SrCu2(BO3)2 (I4/mcm) was studied in r2SCAN shifted to the HSE06 gap, where its refractive index at 589 nm (across c) equals 1.84 and its refractive index at 589 nm (along c) equals 1.61.